Simulation summary

Q: What does r2SCAN+rVV10 give for ordered In₀.₅Al₀.₅Sb (I4̄2d, tetragonal)?
A: The maximum directional lattice thermal conductivity at 300 K from the Boltzmann transport equation with r2SCAN is 15.34 W/mK.